First-principles data

## cubic Cs2AgAlF6 (space group Fm-3m)
DFT-r2SCAN results
remark: without LO-TO splitting
highest-frequency Γ mode without LO–TO splitting: 530 cm-1

## BeZnS2 (space group R3m)
DFT-PBEsol results
remark: without LO-TO splitting
highest-frequency Γ mode without LO–TO splitting: 574 cm-1

## cubic strontium fluoride, at 6 GPa
DFT-PBE results
remark: without LO-TO splitting
highest-frequency Γ mode without LO–TO splitting: 315 cm-1
measured: SrF2 (fluorite, Fm-3m) at ambient pressure: highest zone-centre phonon = 383 cm⁻¹ (300 K)

## InBO3 (space group R32)
DFT-r2SCAN results
remark: without LO-TO splitting
highest-frequency Γ mode without LO–TO splitting: 1236 cm-1